L12 Fe3Ge / r²SCAN / α_V/3 at 300 K: 11.7 ppm/K / mean coefficient of linear thermal expansion from 300 to 1000 K: 12.3 ppm/K / coefficient of thermal expansion at 300 K in the full quasiharmonic approximation: 12.4 ppm/K / electronic contribution to the CTE: -0.1 ppm/K / average Gruneisen parameter at 300 K: 1.74 / thermal pressure coefficient γ_V at 300 K: 5.5 MPa/K
Ni2PtZn [I-4m2] / r²SCAN / ε_2^inter(3 eV): 10 / ε_2^inter(5 eV): 5.6
Pd4Si3Y2Zn [P-4m2] / r²SCAN / Y-site V_zz: 2.72 ×10²¹ V/m² / η of the EFG at Y: 0.37 / Zn-site V_zz: -0.61 ×10²¹ V/m² / η of the EFG at Zn: 0.00 / absolute value of eQV_zz/h at the zinc nucleus: 1.80 MHz / highest nuclear quadrupole resonance frequency of zinc: 0.539 MHz
CuKS [Pnma], electron carriers / r²SCAN with spin–orbit coupling / Seebeck coefficient at 600 K and a carrier concentration of 1e+18 cm⁻³: -544 μV K⁻¹ / Seebeck coefficient at 600 K and a carrier concentration of 1e+19 cm⁻³: -348 μV K⁻¹ / Seebeck coefficient at 600 K and a carrier concentration of 1e+20 cm⁻³: -166 μV K⁻¹ / Seebeck coefficient at 600 K and a carrier concentration of 1e+21 cm⁻³: -63 μV K⁻¹
Al2GeO9Ti2 [R-3c], temperature: 300 / Boltzmann equation in the hybrid HSE06 / average lattice thermal conductivity at 300 K (HSE06): 10.3 W m⁻¹ K⁻¹ / κ_L along the lowest-κ direction at 300 K (HSE06, BTE): 10.14 W m⁻¹ K⁻¹ / highest-to-lowest directional ratio of lattice thermal conductivity κ_l at 300 K obtained by solving the BTE with HSE06: 1.02 / average phonon linewidth as a percentage of frequency at 300 K from a BTE calculation at the HSE06 level: 1.46 % / coherence fraction κ_C/κ_L at 300 K (HSE06, BTE): 8.48 %
NiAs-type vanadium monophosphide / r²SCAN / number of electrons in occupied 3d states per V atom: 4.0 / centre of gravity of the occupied V 3d states with respect to the Fermi energy: -2.21 eV / number of electrons in occupied 3p states per P atom: 3.7 / centre of gravity of the occupied P 3p states with respect to the Fermi energy: -3.99 eV
AgFO4Tc [P-1] / r²SCAN+rVV10 / ΔE_hull: 95 meV atom⁻¹ / crystal binding energy relative to isolated atoms: 4.37 eV/atom / theoretical density: 5.15 g/cm3
MgF2(100)/KCl(100) interface, lattice match 2 / r²SCAN+rVV10 / W_sep: 0.219 J m-2 / shortest interatomic distance across the interface: 2.62 Å / interface dipole Δ: 1.07 eV
BiCl6Li2Rb [R-3] / r²SCAN shifted to the HSE06 gap with spin–orbit coupling / refractive index n (λ → ∞): 1.79 / clamped-ion dielectric permittivity ε(∞): 3.20 / refractive index at 589 nm: 1.85 / optical birefringence (λ → ∞): 0.049 / Δn(589 nm): 0.057 / Abbe's number: 16
Co9Hf2Nb [R-3m], lattice parameters set to Hf2ZrCo9 values / GGA-PBEsol / N(E) within ~0.4 eV of E_F: 1.438 states/eV per atom
Fe2Ga [Pnma] / r²SCAN / spontaneous magnetization: 1.56 T / P(E_F): -14 %
Al2CsRbS4 [C2], ε = -3% along [010], all other strain components zero / GGA-PBEsol / ε(0): 8.0
Ba2Pt2Al [R-3m] / MS0 / N(E) within ~0.2 eV of E_F: 0.671 states/eV per atom
CdGaSSb [R3m], T/K = 600 / r²SCAN+rVV10 / single-grain lattice thermal conductivity κ_l (a axis, 100 nm grain): 3.1 W m⁻¹ K⁻¹ / κ_L along b in a single 100 nm grain: 3.1 W m⁻¹ K⁻¹ / c-axis κ_ph within one 100 nm crystallite: 2.3 W m⁻¹ K⁻¹
VP2 [C2/m], -0.8% uniaxial strain along [001] / r²SCAN / V/N: 13.6 A^3/atom
beta-Ca2SiO4 [P21/c], at 600 K / r²SCAN / phonon frequency at which cumulative κ_lat reaches 50% of the total: 84 cm⁻¹ / phonon frequency at which cumulative κ_lat reaches 90% of the total: 411 cm⁻¹
chalcopyrite copper gallium ditelluride [I-42d] / r²SCAN+rVV10 / F_vib including zero-point energy at 50 K: 24 meV atom⁻¹ / F_vib including zero-point energy at 100 K: 18 meV atom⁻¹ / F_vib including zero-point energy at 200 K: -6 meV atom⁻¹ / F_vib including zero-point energy at 298 K: -42 meV atom⁻¹ / F_vib including zero-point energy at 600 K: -196 meV atom⁻¹ / F_vib including zero-point energy at 1000 K: -460 meV atom⁻¹
Mo3TaZr2 [R-3m] / r²SCAN / shortest Mo–Mo bond length: 2.68 Å / shortest Ta–Mo distance: 2.73 Å / shortest Zr–Ta distance: 3.15 Å
indium orthovanadate (InVO4) [Cmcm] / r²SCAN / In-site V_zz: 5.18 ×10²¹ V/m² / η of the EFG at In: 0.03 / absolute value of eQV_zz/h at the indium nucleus: 96.7 MHz / highest nuclear quadrupole resonance frequency of indium: 16.1 MHz / V-site V_zz: -0.94 ×10²¹ V/m² / η of the EFG at V: 0.19
Cs2CdSn [Cmcm] / r²SCAN / mean atoms-in-molecules (AIM) charge on Cs: 0.67 e / mean atoms-in-molecules (AIM) charge on Cd: -0.30 e / mean atoms-in-molecules (AIM) charge on Sn: -1.05 e
CoPd3 [P4/mmm], +2% biaxial strain in the (001) plane / PBEsol+DMFT / largest long-lived d-shell local moment in the paramagnetic state: 1.896 μ_B / highest instantaneous on-site magnetic moment of the d electrons: 2.024 μ_B
Mg4Se5Zn [R-3m] / r²SCAN / lattice parameter a: 3.849 Å / c-axis length: 47.12 Å / theoretical density: 4.594 g/cm3 / ⟨d_NN⟩: 2.714 Å
AgBi5Te8 [F-43m] / r²SCAN+rVV10 shifted to the HSE06 gap / refractive index n (λ → ∞): 3.92 / clamped-ion dielectric permittivity ε(∞): 15.4 / refractive index at 589 nm: 5.00 / E_onset (direct absorption, α = 1/μm): 1.41 eV / calculated absorption onset energy minus bandgap: 0.26 eV / E_onset (direct absorption, α = 10/μm): 1.53 eV
BaLaGaS4 [P21/m] / r²SCAN+rVV10 (remark: elastically unstable) / elastic stiffness constant C46: -5.4 GPa
AlGaLi2Pt2Zr2 [P-4m2] / r²SCAN / calculated direct band gap with SOC: 1.70 eV
Au3LaSn2 [Immm] / r²SCAN / calculated band gap: 0.00 eV
La2O4Zn [C2/m] / r²SCAN shifted to the HSE06 gap / refractive index n (λ → ∞): 1.93 / clamped-ion dielectric permittivity ε(∞): 3.73 / refractive index at 589 nm: 1.97 / optical birefringence (λ → ∞): 0.027 / Δn(589 nm): 0.028 / Abbe's number: 37
AsNiPZr2 [P6_3/mmc], (11-20) surface, film thickness 7.6 Å / r²SCAN / ⟨d_NN⟩: 2.448 Å / vertical distance between the film's topmost and bottommost nuclei: 6.259 Å / shortest interatomic contact: 2.103 Å
LaO4Rb5 [Pmmn] / r²SCAN+rVV10 / La-site V_zz: 6.73 ×10²¹ V/m² / η of the EFG at La: 0.42 / absolute value of eQV_zz/h at the lanthanum nucleus: 33.5 MHz / highest nuclear quadrupole resonance frequency of lanthanum: 7.05 MHz
MgMnO6Y2 [P2_1/c] / r²SCAN+U / m_e*: 3.30 m_e
GaN2Sc [Pmc2_1] / GGA-PBEsol / lowest q = 0 optical phonon frequency ν_opt (minus sign if imaginary): 109.9 cm⁻¹ / direction-averaged lattice contribution to the thermal conductivity at 300 K: 38.60 W m⁻¹ K⁻¹ / Tr(κ_L)/3 at 300 K with zero isotopic mass variance: 39.45 W m⁻¹ K⁻¹
MgB12C2 [C2/c], holes / HSE06 with spin–orbit coupling / Seebeck coefficient at 600 K and a carrier concentration of 1e+18 cm⁻³: 678 μV K⁻¹ / Seebeck coefficient at 600 K and a carrier concentration of 1e+19 cm⁻³: 480 μV K⁻¹ / Seebeck coefficient at 600 K and a carrier concentration of 1e+20 cm⁻³: 287 μV K⁻¹ / Seebeck coefficient at 600 K and a carrier concentration of 1e+21 cm⁻³: 121 μV K⁻¹